Computed values

With PBEsol, we obtain for Ca1 Se4 Te1 Zn4 (Imm2, no. 44) (+3% shear strain between [100] and [010]) (remark: doubtful) a mean clamped-ion dielectric constant of 7.083 and a direction-averaged n(0) of 2.662.